DFT results

crystal, symmetry, theory, result
CuZnP₄O₁₂, C2/c, r²SCAN, incompressibility 67 GPa
"Pa-3 PtAs2(110) on Fd-3m ZnFe2O4(110), fit 2", -, r2SCAN+rVV10 with HSE06 band edges, ΔEv (PtAs₂ relative to ZnFe₂O₄) 1.45 eV
Mg4Pd15Te, P4/mmm, r²SCAN, "unscreened Drude plasma energy 3.66 eV; minimum principal-axis bare plasma energy ħω_p,min 3.27 eV; −ε1/ε2 at 633 nm 0.25; solar-weighted absorptance of an optically thick sample 34 %; daylight transmission at 10 nm thickness 22 %; spectral width of the hyperbolic regime 0.00 eV"
HfTaMn, I4mm, r²SCAN, interband ε2 averaged over 800–2500 nm 25